A V_Te center in MgCdZn2Te4 (I-42m, #121) was studied in DD-RSH-CAM, where its ε(2+/0) − E_v equals 1.16 eV, its E_c − ε(2+/0) equals 1.58 eV, its ε(0/2-) − E_v equals 2.22 eV and its E_c − ε(0/2-) equals 0.51 eV.
Within DFT-HSE06, a V_Al center in AlSb (aluminum antimonide) (remark: further charges may be stable) is found to have an ε(+/-) − E_v of 0.35 eV, an E_c − ε(+/-) of 1.41 eV, an ε(-/2-) − E_v of 0.84 eV, an E_c − ε(-/2-) of 0.93 eV, an ε(2-/3-) − E_v of 1.14 eV and an E_c − ε(2-/3-) of 0.63 eV.